{"formula": "CdZnHg2SeTe3", "sg": "Cm", "xc": "optB88-vdW", "unit-cell volume [Å³]": 539.2, "number of formula units Z": 2}